DFT results

* HgMg₄S₂Te₃ (R3m): PBEsol unit cell volume (hexagonal axes) 869.6 Å³, number of formula units Z 3